Computed values

Compound & Symmetry & Theory & Result \\
\hline
YScAu₄Ga₂ & #166 & r2SCAN & unit-cell volume (hexagonal axes) 451.0 Å³; number of formula units Z 3; volume per atom 18.79 Å³ \\
cubic SZO & #221 & PBE & unit-cell volume 72.75 Å³; number of formula units Z 1; volume per atom 14.55 Å³ \\
Ca₈Mn₃N₈ & #12 & r2SCAN & unit-cell volume 611.4 Å³; number of formula units Z 2 \\
Mn6ZnSnN2 & P4/mmm & PBEsol & unit-cell volume 107.5 Å³; number of formula units Z 1 \\